First-principles data

r2SCAN run on LiCuO2 (P21/c) finished: net spin moment = 0.00 μB/atom
r2SCAN run on Rb3InBi2 (Ibam) finished: net spin moment = 0.00 μB/atom
r²SCAN+U run on double perovskite Ca2CoWO6 finished: net spin moment = 0.00 μB/atom
PBEsol run on CrZn (P4/nmm), ↑↑↓↓ finished: net spin moment = 0.00 μB/atom
r2SCAN run on Ni4PdPt3 (P4/mmm) finished: net spin moment = 0.60 μB/atom
r2SCAN run on La6CoIrIn2 (I4/mmm) finished: net spin moment = 0.00 μB/atom
LDA run on CeV2 (P6/mmm), on the lattice of LuV2 finished: net spin moment = 0.00 μB/atom
r2SCAN run on Cu7Ag (Pmmm) finished: net spin moment = 0.00 μB/atom
r2SCAN run on zinc-blende SnGe finished: net spin moment = 0.00 μB/atom
r2SCAN run on TaFeGe (Pnma) finished: net spin moment = 0.00 μB/atom
r²SCAN+rVV10 run on K2ScPuTe4 (P2/m) finished: net spin moment = 0.00 μB/atom
r²SCANh run on monoclinic Cu2SiS3 (Cc) finished: net spin moment = 0.00 μB/atom
r2SCAN run on In7SnO12 (Pa-3) finished: net spin moment = 0.00 μB/atom
r²SCAN+U+rVV10 run on Ga2VI8 (C2/m) finished: net spin moment = 0.00 μB/atom
r2SCAN run on CaVTeO6 (P-31c) finished: net spin moment = 0.00 μB/atom
HSE06+D3 run on ottemannite Sn2S3 (Pnma) finished: net spin moment = 0.00 μB/atom